## trigonal ordered GaP₀.₇₅Sb₀.₂₅ (P3m1, no. 156)
MACE-MPA-0 (machine-learned potential) results
volume of the conventional unit cell: 184.4 Å³
number of atoms in the cell: 8
volume per atom: 23.05 Å³

## wurtzite CdSe (P63mc)
PBE+D3(BJ) results
volume of the conventional unit cell: 116.1 Å³
number of formula units Z: 2

## triclinic Cs₂NaO₄Ru (P1̄, no. 2)
DFT-PBE results
volume of the conventional unit cell: 333.1 Å³
number of formula units Z: 2

## monoclinic Cu₅Pt₂ (C2/c, no. 15)
PET-OMat-S (machine-learned potential) results
volume of the conventional unit cell: 365.5 Å³
number of formula units Z: 4
volume per atom: 13.05 Å³